Computed values

compound	symmetry	system	method	result
MgCuS$_{2}$(11$\bar{2}$0) surface	P3m1	3.8 Å thin film	PBEsol+DMFT	electronic specific heat coefficient 10.072 mJ/(mol K²)
Sc2Se3	Immm	-	r²SCAN	constant-volume heat capacity (Cv, 50 K) 37.0 J/(mol K); constant-volume heat capacity (Cv, 100 K) 81.0 J/(mol K); constant-volume heat capacity (Cv, 200 K) 110.0 J/(mol K); constant-volume heat capacity (Cv, 298 K) 118.0 J/(mol K); constant-volume heat capacity (Cv, 600 K) 123.0 J/(mol K); constant-volume heat capacity (Cv, 1000 K) 124.0 J/(mol K)
Co$_{8}$N(111) surface	Fm$\bar{3}$m	12.3 Å thin film	PBEsol+DMFT	electronic specific heat coefficient 180.72 mJ/(mol K²)
MgHfRuIr	F$\bar{4}$3m	-	r²SCAN	convex hull distance ΔE$_{hull}$ 28 meV per atom; cohesive energy per atom 6.05 eV per atom; DOS at E$_{F}$ 0.57 per eV per atom; Sommerfeld constant without mass enhancement 5.40 mJ/(mol K²); theoretical density 12.97 g/cm3; formation enthalpy with spin-orbit coupling -0.671 eV per atom
Rb$_{2}$PuSnTe$_{4}$	P2/m	-	r²SCAN+rVV10	convex hull distance ΔE$_{hull}$ 46 meV per atom; cohesive energy per atom 3.39 eV per atom; DOS at E$_{F}$ 0.59 per eV per atom; Sommerfeld constant without mass enhancement 11.12 mJ/(mol K²); theoretical density 5.74 g/cm3; formation enthalpy with spin-orbit coupling -1.026 eV per atom
ordered TlTe$_{0.5}$Se$_{1.5}$	C2/c	-	r²SCAN+rVV10	convex hull distance ΔE$_{hull}$ 40 meV per atom; cohesive energy per atom 2.79 eV per atom; DOS at E$_{F}$ 0.03 per eV per atom; Sommerfeld constant without mass enhancement 0.21 mJ/(mol K²); theoretical density 7.24 g/cm3; formation enthalpy with spin-orbit coupling -0.194 eV per atom
Ta$_{6}$WRu$_{5}$	Immm	-	r²SCAN	convex hull distance ΔE$_{hull}$ 48 meV per atom; cohesive energy per atom 7.61 eV per atom; DOS at E$_{F}$ 0.81 per eV per atom; Sommerfeld constant without mass enhancement 23.0 mJ/(mol K²); theoretical density 15.47 g/cm3; formation enthalpy with spin-orbit coupling -0.353 eV per atom
Ba$_{2}$LaReO$_{6}$	Fm$\bar{3}$m	-	r²SCAN	convex hull distance ΔE$_{hull}$ 41 meV per atom; cohesive energy per atom 6.07 eV per atom; DOS at E$_{F}$ 0.42 per eV per atom; Sommerfeld constant without mass enhancement 9.8 mJ/(mol K²); theoretical density 7.22 g/cm3; formation enthalpy with spin-orbit coupling -2.812 eV per atom
CaPdVO$_{5}$	P$\bar{1}$	-	r²SCAN	phonon contribution to the entropy (T = 50 K) 10.4 J/(mol K); phonon contribution to the entropy (T = 100 K) 40.8 J/(mol K); phonon contribution to the entropy (T = 200 K) 108.0 J/(mol K); phonon contribution to the entropy (T = 298 K) 162.4 J/(mol K); phonon contribution to the entropy (T = 600 K) 281.6 J/(mol K); phonon contribution to the entropy (T = 1000 K) 377.6 J/(mol K)
Ni$_{2}$HfSnO$_{6}$	R3	-	r²SCAN+U	phonon contribution to the entropy (T = 50 K) 9 J/(mol K); phonon contribution to the entropy (T = 100 K) 40 J/(mol K); phonon contribution to the entropy (T = 200 K) 118 J/(mol K); phonon contribution to the entropy (T = 298 K) 187 J/(mol K); phonon contribution to the entropy (T = 600 K) 338 J/(mol K); phonon contribution to the entropy (T = 1000 K) 459 J/(mol K)
Ti$_{3}$RhPt$_{2}$	P4/mmm	-	PBEsol+DMFT	electronic specific heat coefficient 20.502 mJ/(mol K²)
ordered Mg$_{0.25}$Zn$_{0.75}$S	I$\bar{4}$2m	-	r²SCAN	phonon contribution to the entropy (T = 50 K) 5.4 J/(mol K); phonon contribution to the entropy (T = 100 K) 17.2 J/(mol K); phonon contribution to the entropy (T = 200 K) 39.6 J/(mol K); phonon contribution to the entropy (T = 298 K) 56.4 J/(mol K); phonon contribution to the entropy (T = 600 K) 89.4 J/(mol K); phonon contribution to the entropy (T = 1000 K) 114.4 J/(mol K)
La$_{2}$Pd$_{5}$Si$_{2}$	P4/mmm	-	r²SCAN	convex hull distance ΔE$_{hull}$ 24 meV per atom; cohesive energy per atom 5.10 eV per atom; DOS at E$_{F}$ 0.45 per eV per atom; Sommerfeld constant without mass enhancement 9.54 mJ/(mol K²); theoretical density 8.64 g/cm3
CaAu$_{4}$Ge$_{2}$	C2/m	-	r²SCAN	convex hull distance ΔE$_{hull}$ 31 meV per atom; cohesive energy per atom 3.71 eV per atom; DOS at E$_{F}$ 0.19 per eV per atom; Sommerfeld constant without mass enhancement 3.08 mJ/(mol K²); theoretical density 11.2 g/cm3; formation enthalpy with spin-orbit coupling -0.344 eV per atom
Ca$_{4}$Rh$_{7}$Sb$_{6}$	Im$\bar{3}$m	-	r²SCAN	convex hull distance ΔE$_{hull}$ 0.0 meV per atom; cohesive energy per atom 4.46 eV per atom; DOS at E$_{F}$ 0.38 per eV per atom; Sommerfeld constant without mass enhancement 15.5 mJ/(mol K²); theoretical density 8.00 g/cm3; formation enthalpy with spin-orbit coupling -0.825 eV per atom
CoPt$_{2}$Cu(11$\bar{2}$0) surface	R3m	6.7 Å thin film	PBEsol+DMFT	electronic specific heat coefficient 95.52 mJ/(mol K²)
Cd$_{2}$BeSeTe$_{2}$	Imm2	-	GGA-PBEsol	lowest q = 0 optical phonon frequency ν$_{opt}$ (minus sign if imaginary) 32.99 1/cm; mean linear expansion coefficient α at 300 K 5.805 ppm/°C; Gruneisen gamma at 300 K 0.622; isobaric heat capacity C$_{p}$ at T = 300 K 140.88 J/(mol K); entropy S at T = 298.15 K 240.48 J/(mol K)
Ag$_{2}$Fe$_{2}$ZrO$_{5}$	P$\bar{1}$	-	PET-OMat, harmonic, on a structure that the potential relaxed and DFT didn't	edge ratio ν$_{high}$/ν$_{low}$ of the lowest-lying vibrational band gap predicted by an ML potential (1 for a gapless spectrum) 1; zero-point energy from a machine-learned potential 54.2 meV per atom; vibrational entropy at 298 K by a learned potential 240 J/(mol K)
LaV$_{3}$O$_{9}$	P2$_{1}$/m	-	r²SCAN+rVV10, harmonic	upper bound over lower bound of the lowest forbidden phonon frequency range (DFT-r2SCAN, 1 if there is none) 1.06; r2SCAN zero-point vibrational energy 75.2 meV per atom; phonon entropy at 298 K calculated with r2SCAN 255 J/(mol K)
TiCo$_{4}$Pt	F$\bar{4}$3m	-1.5% isotropic strain within the (111) plane	PBEsol+DMFT	electronic specific heat coefficient 71.64 mJ/(mol K²)
BaSrAgZn	F$\bar{4}$3m	-	r²SCAN	convex hull distance ΔE$_{hull}$ 67 meV per atom; cohesive energy per atom 2.22 eV per atom; DOS at E$_{F}$ 0.90 per eV per atom; Sommerfeld constant without mass enhancement 8.44 mJ/(mol K²); theoretical density 5.19 g/cm3
Y3BiO7	Cmcm	-	r²SCAN	phonon contribution to the entropy (T = 50 K) 15 J/(mol K); phonon contribution to the entropy (T = 100 K) 59 J/(mol K); phonon contribution to the entropy (T = 200 K) 156 J/(mol K); phonon contribution to the entropy (T = 298 K) 236 J/(mol K); phonon contribution to the entropy (T = 600 K) 407 J/(mol K); phonon contribution to the entropy (T = 1000 K) 541 J/(mol K)
Ti5AuSb3	P63/mcm	-	r²SCAN	convex hull distance ΔE$_{hull}$ 0.0 meV per atom; cohesive energy per atom 4.40 eV per atom; DOS at E$_{F}$ 0.43 per eV per atom; Sommerfeld constant without mass enhancement 9.18 mJ/(mol K²); theoretical density 8.07 g/cm3; formation enthalpy with spin-orbit coupling -0.572 eV per atom
Ta2WVS8	Imm2	-	PBEsol+DMFT	electronic specific heat coefficient 18.79 mJ/(mol K²)